DFT results

We ran r²SCAN+U shifted to the HSE06 gap on Ca2LuWO6 (space group No. 12) and found that its theoretical onset above band gap is 1.42 eV, its onset of direct absorption at 10 per μm is 2.97 eV, its direct absorption at 589 nm is 0.55 per μm and its efficiency of an ideal solar cell 0.5 μm thick by direct absorption is 8.0 %.